Calculations on the (102) surface of Ba3B2N4 (P212121) (ending in half a plane of N over half a plane of Ba, half a plane of N and N, from the bulk band edges) with r2SCAN meta-GGA yield an E$_{vac}$ − E$_{CBM}$ of 0.67 eV.